{"formula": "Ce1 K2 S4 U1", "sg": "No. 10", "xc": "r2SCAN+rVV10", "average volume per atom [Å³ per atom]": 27.5}
{"formula": "Cl2 Li5 S4 Sb1", "sg": "No. 38", "xc": "r2SCAN meta-GGA", "DOS effective mass md* of the conduction band [m_e]": 2.9, "effective density of states for electrons at T = 300 K [cm⁻³]": 1.3e+20, "spacing of the two lowest CBs [eV]": 1.56, "effective mass of holes [m_e]": 2.9, "density-of-states mass md* for holes [m_e]": 4.1, "300 K effective density of valence-band states NV [cm⁻³]": 2.1e+20}
{"formula": "Na3 O5 Rb1 W1", "sg": "No. 12", "xc": "r2SCAN meta-GGA", "Vzz at the Rb nucleus [×10²¹ V/m²]": -2.86, "rubidium electric field gradient (EFG) asymmetry parameter": 0.39, "abs(CQ) for Rb [MHz]": 9.24, "highest Rb NQR frequency [MHz]": 4.74, "Vzz at the W nucleus [×10²¹ V/m²]": -36.3, "tungsten electric field gradient (EFG) asymmetry parameter": 0.49}
{"formula": "oxygen replacing carbon at the interface of TiC(111) with 4H-SiC(000-1)", "case": "3.05 × 10¹⁴ atoms per square centimeter", "xc": "r2SCAN meta-GGA", "remark": "the cell has a built-in field; a lone dopant may differ; an idealized interface; this method failed its lab check on Si and Ge", "barrier height for electrons (ΦB,n) [eV]": 0.50, "p-type Schottky barrier height [eV]": 2.10}
{"formula": "Ba3 Cu2 K2 S10 Sb2", "sg": "No. 12", "xc": "r2SCAN+rVV10", "S–S nearest-neighbor distance [Å]": 2.15, "shortest Cu–S distance [Å]": 2.25, "shortest Sb–S distance [Å]": 2.43, "shortest Ba–S distance [Å]": 3.17, "shortest K–S distance [Å]": 3.31}
{"formula": "Mg3 O5 Zn2", "sg": "No. 12", "case": "biaxially strained by +1.5% in the (010) plane", "xc": "GGA-PBEsol", "remark": "without LO-TO splitting", "top zone-centre optical mode [cm-1]": 533}
{"formula": "brownmillerite barium indate", "case": "N substitutional on O (NO), 4b lattice site, (x, y, z) = (0.25, 0.63, 0.37), growth limit where this defect forms most easily", "xc": "r2SCAN with HSE06 band edges", "formation energy (charge +2, Fermi level at VBM) [eV]": 2.70, "formation energy (charge +1, Fermi level at VBM) [eV]": 3.28, "formation energy (charge 0, Fermi level at VBM) [eV]": 2.70, "formation energy (charge -1, Fermi level at VBM) [eV]": 4.11}
{"formula": "Ir3 La3 Si7", "sg": "No. 38", "xc": "r2SCAN meta-GGA", "absorptive part of the interband relative permittivity at 0.5 eV": 56, "absorptive part of the interband relative permittivity at 0.75 eV": 42, "absorptive part of the interband relative permittivity at 1 eV": 34, "absorptive part of the interband relative permittivity at 1.25 eV": 28, "absorptive part of the interband relative permittivity at 1.5 eV": 26, "absorptive part of the interband relative permittivity at 2 eV": 17}
{"formula": "Ce1 La4 P5", "sg": "No. 87", "xc": "HSE06 hybrid DFT", "calculated band gap Eg [eV]": 0.10}
{"formula": "NiAs-type PtSn", "sg": "P63/mmc", "case": "+2.25% biaxial strain in the (11-20) plane, other dimensions held", "xc": "BEEF-vdW", "DOS near EF (about ±0.2 eV) [states/eV per atom]": 0.470, "mean carrier speed at the Fermi energy [10⁵ m/s]": 7.999, "ΔE vs. the undeformed cell [meV/atom]": 16.54, "average of the two in-plane principal stresses (tension taken as positive) [GPa]": 5.189}
{"formula": "Al5 Au1 La1 Ni1", "sg": "No. 44", "xc": "r2SCAN meta-GGA", "reflectance at a wavelength of 450 nm [%]": 59, "reflectance at a wavelength of 550 nm [%]": 61, "reflectance at a wavelength of 633 nm [%]": 58, "reflectance at a wavelength of 650 nm [%]": 58}
{"formula": "Mg1 Te2 Zn1", "sg": "No. 115", "xc": "r2SCAN+rVV10", "calculated smallest direct gap [eV]": 2.11, "calculated SOC-corrected band gap [eV]": 1.85}
{"formula": "Li2TaNbO6", "sg": "R3", "case": "Nb on Ta's site", "xc": "HSE06 hybrid DFT", "remark": "further charges may be stable", "ε(0/-1) − Ev [eV]": 4.63, "Ec − ε(0/-1) [eV]": 0.52}
{"formula": "CeCo3B2", "sg": "P6/mmm", "xc": "r2SCAN meta-GGA", "bare plasma frequency ωpl [eV]": 2.90, "√⟨v_F²⟩ [×10⁵ m/s]": 2.86, "ρ0λ product [×10⁻¹⁶ Ω m²]": 21.1, "lowest plasma frequency ωp [eV]": 2.24, "plasma frequency along the direction where it is highest [eV]": 3.90, "product of resistivity and electron mean free path along the most favourable axis [×10⁻¹⁶ Ω m²]": 12.1}
{"formula": "La2GeBr2", "sg": "P-3m1", "xc": "r2SCAN+D3(BJ)", "G_VRH [GPa]": 18.74, "E_VRH [GPa]": 45.75, "elastic stiffness c11 [GPa]": 71.03, "elastic stiffness c12 [GPa]": 24.59, "elastic stiffness c13 [GPa]": 15.65}
{"formula": "Al7 Mn5 Zr1", "sg": "No. 8", "xc": "r2SCAN meta-GGA", "maximum ρλ over the transport axes [×10⁻¹⁶ Ω m²]": 43.9}